Calculated properties

crystal; symmetry; functional; result
NaAgIn2S4; I-4; r²SCAN+rVV10; "hole mass (in the ab plane) 1.9 m_e; hole mass (along c) 0.95 m_e"
Sc2CeK2S6; C2/m; r²SCAN+rVV10; "hole mass (along a) 0.77 m_e; hole mass (along b) 1.1 m_e; hole mass (normal to the ab plane) 34 m_e"
Tm2CuS2O14Te2; P-1; DFT-r2SCAN; hole mass (at 3° from [10−1]) 26 m_e
SnIr2Ta2Si; Pm; DFT-r2SCAN; "hole mass (along b) 0.72 m_e; hole mass (at 8° from the normal to the bc plane) 0.85 m_e; hole mass (at 8° from c) 1.1 m_e"
Ta9Pb12O20F29; I4/m; DFT-r2SCAN; hole mass (along c) 1.9 m_e
In2MnTlO6; P1; r²SCAN+U; "hole mass (at 25° from [1−1−1]) 2.0 m_e; hole mass (at 10° from the normal to the ac plane) 7.3 m_e; hole mass (at 5° from a) 8.2 m_e"
CoCs2O3; Cmce; r²SCAN+U; hole mass (along a) 15 m_e
Mn3Tl2F8; C2/m; r²SCAN+U; "hole mass (along c) 3.3 m_e; hole mass (along b) 5.9 m_e"
Ca3Si4; P63/m; DFT-r2SCAN; "hole mass (in the ab plane) 1.3 m_e; hole mass (along c) 0.96 m_e"
GaS; Pnnm; DFT-r2SCAN; "hole mass (along a) 0.50 m_e; hole mass (along b) 0.68 m_e; hole mass (along c) 1.8 m_e"
CaAsP; C2; DFT-r2SCAN; "hole mass (at 8° from the normal to the bc plane) 0.30 m_e; hole mass (at 8° from c) 0.45 m_e; hole mass (along b) 1.9 m_e"
GdFrS2; R-3m; r²SCAN+rVV10; "hole mass (in the ab plane) 1.2 m_e; hole mass (along c) 2.3 m_e"
Hf2CrBa3O9; C2/m; r²SCAN+U; "hole mass (at 3° from [10−1]) 3.6 m_e; hole mass (along b) 4.2 m_e; hole mass (at 22° from [101]) 11 m_e"
KTlRuCl6; C2; r²SCAN+rVV10; "hole mass (at 19° from [101]) 2.9 m_e; hole mass (along b) 6.8 m_e; hole mass (at 8° from [10−1]) 22 m_e"
Fe22Ca2O33; P1; r²SCAN+U; hole mass (at 4° from [1−10]) 4.7 m_e
C12H8N2O7S; Cc; r²SCAN+rVV10; "hole mass (along b) 1.9 m_e; hole mass (along a) 2.3 m_e"